According to r²SCAN, LaPdPtGa (P-3m1) has a magnitude of C_Q(Pd) of 137 MHz and a highest nuclear quadrupole resonance frequency of palladium of 41.1 MHz.
According to r²SCAN+rVV10, CsRbHfCl6 (P-31c) has a magnitude of C_Q(Rb) of 8.18 MHz, a highest nuclear quadrupole resonance frequency of rubidium of 4.09 MHz, a principal component of the electric field gradient at the hafnium site of 1.03 ×10²¹ V/m², a Hf quadrupolar asymmetry parameter η_Q of 0.00, a magnitude of C_Q(Hf) of 83.7 MHz and a highest nuclear quadrupole resonance frequency of hafnium of 17.9 MHz.
According to r²SCAN+rVV10, C₁₈H₂₀N₂NiO₄ (P1̄) has a magnitude of C_Q(Ni) of 78.8 MHz and a highest nuclear quadrupole resonance frequency of nickel of 40.0 MHz.
According to r²SCAN, TiPdCu₂ (Pmmn) has a magnitude of C_Q(Pd) of 155 MHz, a highest nuclear quadrupole resonance frequency of palladium of 42.4 MHz, a principal component of the electric field gradient at the copper site of 1.19 ×10²¹ V/m², a Cu quadrupolar asymmetry parameter η_Q of 0.14, a magnitude of C_Q(Cu) of 6.32 MHz and a highest nuclear quadrupole resonance frequency of copper of 3.17 MHz.
At the r²SCAN+rVV10 level, CaSbS2F (P4/nmm) shows a magnitude of C_Q(Sb) of 289 MHz, a highest nuclear quadrupole resonance frequency of antimony of 86.6 MHz, a principal component of the electric field gradient at the fluorine site of 0.62 ×10²¹ V/m² and a F quadrupolar asymmetry parameter η_Q of 0.00.
At the r²SCAN level, HgGaAlS₄ (I4̄) shows a magnitude of C_Q(Al) of 1.54 MHz, a highest nuclear quadrupole resonance frequency of aluminum of 0.461 MHz, a principal component of the electric field gradient at the sulfur site of -8.66 ×10²¹ V/m², a S quadrupolar asymmetry parameter η_Q of 0.35, a magnitude of C_Q(S) of 14.5 MHz and a highest nuclear quadrupole resonance frequency of sulfur of 7.41 MHz.
At the r²SCAN+rVV10 level, bismuth arsenide (R3m) shows a magnitude of C_Q(As) of 20.2 MHz and a highest nuclear quadrupole resonance frequency of arsenic of 10.1 MHz.
According to r²SCAN, LaRh₂GaSn (P4/nmm) has a magnitude of C_Q(Ga) of 10.1 MHz, a highest nuclear quadrupole resonance frequency of gallium of 5.03 MHz, a principal component of the electric field gradient at the tin site of -4.78 ×10²¹ V/m² and a Sn quadrupolar asymmetry parameter η_Q of 0.00.
At the r²SCAN+U level, La₂NiCoO₆ (P2₁/c) shows a magnitude of C_Q(Ni) of 0.667 MHz, a highest nuclear quadrupole resonance frequency of nickel of 0.384 MHz, a principal component of the electric field gradient at the cobalt site of 12.5 ×10²¹ V/m², a Co quadrupolar asymmetry parameter η_Q of 0.13, a magnitude of C_Q(Co) of 127 MHz and a highest nuclear quadrupole resonance frequency of cobalt of 27.1 MHz.
According to r²SCAN+U, BiCoRuO₆ (P312) has a magnitude of C_Q(Co) of 1.15 MHz, a highest nuclear quadrupole resonance frequency of cobalt of 0.246 MHz, a principal component of the electric field gradient at the ruthenium site of 2.55 ×10²¹ V/m², a Ru quadrupolar asymmetry parameter η_Q of 0.00, a magnitude of C_Q(Ru) of 28.4 MHz and a highest nuclear quadrupole resonance frequency of ruthenium of 8.52 MHz.
According to r²SCAN, NiIr2Pd (R-3m) has a magnitude of C_Q(Pd) of 34.0 MHz and a highest nuclear quadrupole resonance frequency of palladium of 10.2 MHz.
According to r²SCAN+rVV10, CsAsH₂ (Pmmn) has a magnitude of C_Q(As) of 243 MHz, a highest nuclear quadrupole resonance frequency of arsenic of 129 MHz, a principal component of the electric field gradient at the hydrogen site of 1.44 ×10²¹ V/m², a H quadrupolar asymmetry parameter η_Q of 0.18, a magnitude of C_Q(H) of 0.100 MHz and a highest nuclear quadrupole resonance frequency of hydrogen of 0.079 MHz.